{"formula": "Ag₅Cl₈Cr", "sg": "Cmmm", "xc": "r²SCAN+U shifted to the HSE06 gap", "calculated absorption onset energy minus bandgap [eV]": 0.47, "direct-transition absorption onset at α = 10 × 10⁴ cm⁻¹ [eV]": 4.48, "589 nm absorption coefficient due to k-conserving transitions [per μm]": 0.00, "ideal solar conversion efficiency of a 0.5 micron thick PV cell without phonon-assisted absorption [%]": 5.6}
{"formula": "C16H14N2O5", "sg": "P-1", "xc": "r²SCAN+rVV10 shifted to the HSE06 gap", "calculated absorption onset energy minus bandgap [eV]": 0.04, "direct-transition absorption onset at α = 10 × 10⁴ cm⁻¹ [eV]": 1.91, "ideal solar conversion efficiency of a 0.5 micron thick PV cell without phonon-assisted absorption [%]": 25.9}
{"formula": "GeLi₄O₆Ru", "sg": "C2", "xc": "r²SCAN shifted to the HSE06 gap", "calculated absorption onset energy minus bandgap [eV]": 0.04, "direct-transition absorption onset at α = 10 × 10⁴ cm⁻¹ [eV]": 1.82, "589 nm absorption coefficient due to k-conserving transitions [per μm]": 17, "ideal solar conversion efficiency of a 0.5 micron thick PV cell without phonon-assisted absorption [%]": 23.1}
{"formula": "K₂O₁₂Pu₃Zn", "sg": "P1̄", "xc": "r²SCAN shifted to the HSE06 gap", "calculated absorption onset energy minus bandgap [eV]": 0.00, "589 nm absorption coefficient due to k-conserving transitions [per μm]": 0.00, "ideal solar conversion efficiency of a 0.5 micron thick PV cell without phonon-assisted absorption [%]": 13.1}
{"formula": "Hg2OsF8", "sg": "P-1", "xc": "r²SCAN shifted to the HSE06 gap", "calculated absorption onset energy minus bandgap [eV]": 0.07, "direct-transition absorption onset at α = 10 × 10⁴ cm⁻¹ [eV]": 1.61, "589 nm absorption coefficient due to k-conserving transitions [per μm]": 13, "ideal solar conversion efficiency of a 0.5 micron thick PV cell without phonon-assisted absorption [%]": 30.1}
{"formula": "AgHfInTe₃", "sg": "Cmcm", "xc": "r²SCAN shifted to the HSE06 gap with spin–orbit coupling", "calculated absorption onset energy minus bandgap [eV]": 0.10, "direct-transition absorption onset at α = 10 × 10⁴ cm⁻¹ [eV]": 1.35, "589 nm absorption coefficient due to k-conserving transitions [per μm]": 43, "ideal solar conversion efficiency of a 0.5 micron thick PV cell without phonon-assisted absorption [%]": 4.3}
{"formula": "CrK₂MoN₄", "sg": "P1", "xc": "r²SCAN shifted to the HSE06 gap", "calculated absorption onset energy minus bandgap [eV]": 0.32, "direct-transition absorption onset at α = 10 × 10⁴ cm⁻¹ [eV]": 1.75, "589 nm absorption coefficient due to k-conserving transitions [per μm]": 40, "ideal solar conversion efficiency of a 0.5 micron thick PV cell without phonon-assisted absorption [%]": 22.8}
{"formula": "AgF₆NaPb", "sg": "P4₂nm", "xc": "r²SCAN shifted to the HSE06 gap", "calculated absorption onset energy minus bandgap [eV]": 0.26, "direct-transition absorption onset at α = 10 × 10⁴ cm⁻¹ [eV]": 2.77, "589 nm absorption coefficient due to k-conserving transitions [per μm]": 0.00, "ideal solar conversion efficiency of a 0.5 micron thick PV cell without phonon-assisted absorption [%]": 14.7}
{"formula": "Sr2CmOsO6", "sg": "P21/c", "xc": "r²SCAN shifted to the HSE06 gap", "calculated absorption onset energy minus bandgap [eV]": 0.65, "direct-transition absorption onset at α = 10 × 10⁴ cm⁻¹ [eV]": 2.71, "589 nm absorption coefficient due to k-conserving transitions [per μm]": 0.00, "ideal solar conversion efficiency of a 0.5 micron thick PV cell without phonon-assisted absorption [%]": 8.2}
{"formula": "AsMnO₆Pd", "sg": "C2/c", "xc": "r²SCAN+U shifted to the HSE06 gap", "calculated absorption onset energy minus bandgap [eV]": 0.04, "direct-transition absorption onset at α = 10 × 10⁴ cm⁻¹ [eV]": 1.90, "589 nm absorption coefficient due to k-conserving transitions [per μm]": 9.4, "ideal solar conversion efficiency of a 0.5 micron thick PV cell without phonon-assisted absorption [%]": 28.9}
{"formula": "CrLa₃Se₆", "sg": "Pnnm", "xc": "r²SCAN+rVV10 shifted to the HSE06 gap", "calculated absorption onset energy minus bandgap [eV]": 0.65, "direct-transition absorption onset at α = 10 × 10⁴ cm⁻¹ [eV]": 2.13, "589 nm absorption coefficient due to k-conserving transitions [per μm]": 9.7, "ideal solar conversion efficiency of a 0.5 micron thick PV cell without phonon-assisted absorption [%]": 12.0}
{"formula": "C₁₀H₁₃Cl₂NO₄", "sg": "P1̄", "xc": "r²SCAN+rVV10 shifted to the HSE06 gap", "calculated absorption onset energy minus bandgap [eV]": 0.06, "direct-transition absorption onset at α = 10 × 10⁴ cm⁻¹ [eV]": 3.32, "589 nm absorption coefficient due to k-conserving transitions [per μm]": 0.00, "ideal solar conversion efficiency of a 0.5 micron thick PV cell without phonon-assisted absorption [%]": 11.5}